Simulation summary

Formula  Theory  Remark  Result
tetragonal CdSnP2 (110)/tetragonal InGaP2 (100) [zincblende (110)] interface  HSE06  not checked against measurements  valence band offset (CdSnP2 relative to InGaP2) 0.03 eV; conduction band offset (CdSnP2 relative to InGaP2) -0.56 eV
tetragonal AlGaAs2 (100) [zincblende (110)]/tetragonal InGaP2 (100) [zincblende (110)] interface  r2SCAN+rVV10  not checked against measurements  valence band offset (AlGaAs2 relative to InGaP2) 0.08 eV; conduction band offset (AlGaAs2 relative to InGaP2) 0.07 eV
cubic SrZrO3 (110)/rhombohedral NdAlO3 (11-20) interface  r2SCAN+rVV10 with HSE06 band edges  4f levels left out  valence band offset (SrZrO3 relative to NdAlO3) -0.13 eV; conduction band offset (SrZrO3 relative to NdAlO3) -0.96 eV
rhombohedral MoS2 (0001)/cubic Cu3VS4 (110) interface  r2SCAN+rVV10 with HSE06 band edges  -  valence band offset (MoS2 relative to Cu3VS4) -0.414 eV; conduction band offset (MoS2 relative to Cu3VS4) -1.01 eV
P3121 BaZnO2(01-12) on F-43m InAs(100)  r2SCAN+rVV10 with HSE06 band edges  -  valence band offset (BaZnO2 relative to InAs) -2.01 eV; conduction band offset (BaZnO2 relative to InAs) 1.68 eV
cubic InP (111)B/rhombohedral GaGeTe (0001) interface  r2SCAN+rVV10 with HSE06 band edges  -  valence band offset (InP relative to GaGeTe) -0.65 eV; conduction band offset (InP relative to GaGeTe) -0.07 eV
orthorhombic Ba3P4 (010)/orthorhombic CaSnO3 (010) interface  r2SCAN+rVV10 with HSE06 band edges  -  valence band offset (Ba3P4 relative to CaSnO3) 3.44 eV; conduction band offset (Ba3P4 relative to CaSnO3) 0.305 eV
Fm-3m LiF(100) on P-3m1 MgBe2N2(10-11)  r2SCAN+rVV10 with HSE06 band edges  -  valence band offset (LiF relative to MgBe2N2) -5.74 eV; conduction band offset (LiF relative to MgBe2N2) 0.681 eV
hexagonal CdSe (11-20)/monoclinic HfZrO4 (001) [ferroelectric hafnia (100)] interface  r2SCAN+rVV10 with HSE06 band edges  -  valence band offset (CdSe relative to HfZrO4) 2.24 eV; conduction band offset (CdSe relative to HfZrO4) -2.02 eV
P63/mmc AgAlO2(10-10) on F-43m InP(100), fit 2  r2SCAN+rVV10 with HSE06 band edges  -  valence band offset (AgAlO2 relative to InP) -1.62 eV; conduction band offset (AgAlO2 relative to InP) -0.123 eV
P41212 SiO2(001) on R-3m GaGeTe(0001)  r2SCAN+rVV10 with HSE06 band edges  -  valence band offset (SiO2 relative to GaGeTe) -4.30 eV; conduction band offset (SiO2 relative to GaGeTe) 2.45 eV
trigonal Nd2O2S (0001)/hexagonal InGaO3 (0001) interface  r2SCAN+rVV10 with HSE06 band edges  4f levels left out  valence band offset (Nd2O2S relative to InGaO3) 1.34 eV; conduction band offset (Nd2O2S relative to InGaO3) 1.94 eV
R-3m NaTmS2(10-14) on I-42d CuInSe2(110)  r2SCAN+rVV10 with HSE06 band edges  4f levels left out  valence band offset (NaTmS2 relative to CuInSe2) -1.38 eV; conduction band offset (NaTmS2 relative to CuInSe2) 1.04 eV
orthorhombic PdS2 (001)/hexagonal MoSe2 (0001) interface, lattice match 2  r2SCAN+rVV10 with HSE06 band edges  -  valence band offset (PdS2 relative to MoSe2) -0.0156 eV; conduction band offset (PdS2 relative to MoSe2) -0.511 eV
R-3m SrCN2(01-12) on P42/mnm SnO2(110)  r2SCAN+rVV10 with HSE06 band edges  -  valence band offset (SrCN2 relative to SnO2) 1.41 eV; conduction band offset (SrCN2 relative to SnO2) 2.96 eV
P42/nmc ZrO2(001) on P63/mmc BN(0001), fit 2  r2SCAN+rVV10 with HSE06 band edges  -  valence band offset (ZrO2 relative to BN) -2.15 eV; conduction band offset (ZrO2 relative to BN) -1.97 eV
cubic BAs (110)/orthorhombic PbZrO3 (100) interface  r2SCAN+rVV10 with HSE06 band edges  -  valence band offset (BAs relative to PbZrO3) 0.63 eV; conduction band offset (BAs relative to PbZrO3) -1.15 eV
trigonal Ho2O2Se (0001)/hexagonal GaN (0001)A interface  r2SCAN+rVV10 with HSE06 band edges  4f levels left out  valence band offset (Ho2O2Se relative to GaN) 1.30 eV; conduction band offset (Ho2O2Se relative to GaN) 1.06 eV
cubic GeTe (111)/InSe (0001) (P-6m2) interface  r2SCAN+rVV10 with HSE06 band edges  -  valence band offset (GeTe relative to InSe) 1.23 eV; conduction band offset (GeTe relative to InSe) 0.409 eV
Pnma GeSe(100) on Fm-3m BaF2(111)  r2SCAN+rVV10 with HSE06 band edges  -  valence band offset (GeSe relative to BaF2) 4.52 eV; conduction band offset (GeSe relative to BaF2) -2.99 eV
hexagonal BeO (11-20)/cubic BaS (100) interface  r2SCAN+rVV10 with HSE06 band edges  -  valence band offset (BeO relative to BaS) -2.60 eV; conduction band offset (BeO relative to BaS) 3.93 eV
monoclinic HfZrO4 (001) [ferroelectric hafnia (100)]/tetragonal SrO2 (001) interface  r2SCAN+rVV10 with HSE06 band edges  -  valence band offset (HfZrO4 relative to SrO2) -1.39 eV; conduction band offset (HfZrO4 relative to SrO2) -0.37 eV
orthorhombic NdRhO3 (100)/hexagonal BeO (10-10) interface  r2SCAN+rVV10 with HSE06 band edges  4f levels left out  valence band offset (NdRhO3 relative to BeO) 1.61 eV; conduction band offset (NdRhO3 relative to BeO) -5.72 eV
trigonal CaCd2Sb2 (0001)/cubic SrTiO3 (100) interface  r2SCAN+rVV10 with HSE06 band edges  -  valence band offset (CaCd2Sb2 relative to SrTiO3) 2.76 eV; conduction band offset (CaCd2Sb2 relative to SrTiO3) 0.00420 eV
cubic LaN (100)/cubic SiGe (110) interface  r2SCAN+rVV10 with HSE06 band edges  -  valence band offset (LaN relative to SiGe) -0.85 eV; conduction band offset (LaN relative to SiGe) -1.22 eV
P-3m1 SnSe2(0001) on Ibam Ba2ZnSb2(110)  r2SCAN+rVV10 with HSE06 band edges  -  valence band offset (SnSe2 relative to Ba2ZnSb2) -1.04 eV; conduction band offset (SnSe2 relative to Ba2ZnSb2) -0.38 eV
monoclinic LaTaO4 (001)/tetragonal MgF2 (100) interface  r2SCAN+rVV10 with HSE06 band edges  -  valence band offset (LaTaO4 relative to MgF2) 2.10 eV; conduction band offset (LaTaO4 relative to MgF2) -2.54 eV
tetragonal CdSiAs2 (110)/tetragonal AgInS2 (110) interface  r2SCAN+rVV10  not checked against measurements  valence band offset (CdSiAs2 relative to AgInS2) 0.47 eV; conduction band offset (CdSiAs2 relative to AgInS2) 0.80 eV
orthorhombic BiGaO3 (010)/hexagonal WS2 (0001) interface  r2SCAN+rVV10 with HSE06 band edges  -  valence band offset (BiGaO3 relative to WS2) 0.0350 eV; conduction band offset (BiGaO3 relative to WS2) 1.47 eV
Pnma SrH2(001) on P63/m Si3N4(0001)  r2SCAN+rVV10 with HSE06 band edges  -  valence band offset (SrH2 relative to Si3N4) -0.67 eV; conduction band offset (SrH2 relative to Si3N4) -2.25 eV
tetragonal Ga2AsP (100) [zincblende (110)]/hexagonal AlN (11-20) interface  r2SCAN+rVV10 with HSE06 band edges  -  valence band offset (Ga2AsP relative to AlN) 2.53 eV; conduction band offset (Ga2AsP relative to AlN) -1.36 eV
cubic Li2S (111)/triclinic Bi4O7 (010) interface  r2SCAN+rVV10 with HSE06 band edges  -  valence band offset (Li2S relative to Bi4O7) 0.38 eV; conduction band offset (Li2S relative to Bi4O7) 2.61 eV